We ran DFT-r2SCAN on the (20-1) surface of Cu2MgIn2S5 [Cm] (ending in half a plane of Cu over S and In, from the bulk band edges) and found that its surface electron affinity is 4.05 eV. When TiO$_{2}$-II [#60] (-1.5% isotropic strain within the (001) plane) is calculated with DFT-r2SCAN, the static permittivity is 62.9. As measured, unstrained TiO2 (phase not stated) has a static permittivity of 96 (ceramic, at 6 GHz, ±5%). When monoclinic LiCrP$_{2}$O$_{7}$ [#5] is calculated with DFT-HSE06, the calculated band gap is 5.07 eV. We ran r2SCAN+SOC on conduction electrons in trigonal YScWO$_{6}$ [#163] and found that its highest power factor over relaxation time (300 K) is 11 ×10¹⁰ W/(m K² s), its highest power factor over relaxation time (600 K) is 12 ×10¹⁰ W/(m K² s) and its highest power factor over relaxation time (900 K) is 12 ×10¹⁰ W/(m K² s). When antifluorite Rh$_{2}$P(100) (outermost layer half a plane of P, subsurface 2 Rh) is calculated with DFT-r2SCAN, the surface energy is 2.00 J/m². When orthorhombic Ti$_{3}$Mo$_{5}$ [#44] is calculated with HISS, the calculated band gap is 0.00 eV. We ran r2SCAN+U+rVV10 on orthorhombic CrVO$_{2}$Cl$_{2}$ [#25] and found that its mean electron mass is 5.10 electron masses. We ran DFT-r2SCAN on Al2CTe [I-42d] and found that its nearest neighbours (Al–C) is 1.99 Å and its nearest neighbours (Al–Te) is 2.72 Å. We ran r2SCAN+rVV10 on monoclinic TeSe$_{2}$ [#5] and found that its bulk modulus is 22 GPa. We ran DFT-r2SCAN on trigonal LaZrTaO$_{6}$ [#163] and found that its lowest optical phonon at the zone centre (negative if imaginary) is 71.18 cm⁻¹, its mean electronic relative permittivity is 4.189, its long-wavelength refractive index (mean over directions) is 2.047 and its birefringence (extraordinary less ordinary index) is -0.175. We ran DFT-r2SCAN on tetragonal K$_{4}$CaUSi$_{4}$O$_{14}$ [#118] (remark: has imaginary modes; without LO-TO splitting) and found that its top optical phonon is 1110 cm⁻¹. We ran r2SCAN+rVV10 on R-3m YOF(0001) on Fm-3m Mg2Si(111) and found that its work of separation is 0.50 J/m², its shortest distance across is 2.07 Å and its interface dipole is -1.27 eV. We ran derived from AMSET without the carriers' screening of phonons (r2SCAN's bands fitted to HSE06's, with spin-orbit coupling), and from the phonons' Boltzmann equation (r2SCAN+rVV10) on rhombohedral ZnInAsS [#160] and found that its peak figure of merit with holes at 600 K for the lattice scaled from 300 K is 0.115. When Cu2AlCl6 [P-1] is calculated with r2SCAN+U+rVV10, the energy above hull is 48 meV/atom and the density is 2.80 g/cm³. When hole carriers in trigonal KLaFe(CN)$_{6}$ [#163] is calculated with r2SCAN+SOC (remark: The holes are so heavy that they may hop rather than move in bands, which the calculation assumes), the Seebeck coefficient at 600 K (doping 1e+18 per cm³) is 761 μV/K, the Seebeck coefficient at 600 K (doping 1e+19 per cm³) is 563 μV/K, the Seebeck coefficient at 600 K (doping 1e+20 per cm³) is 364 μV/K and the Seebeck coefficient at 600 K (doping 1e+21 per cm³) is 165 μV/K. We ran r2SCAN+rVV10 on amorphous Ta–Nb–Ti–Ga–O (10.1 at.% Ta, 9.2 at.% Nb, 7.7 at.% Ti, 3.7 at.% Ga and 69.3 at.% O) (remark: a learned potential made the glass) and found that its density is 5.36 g/cm³.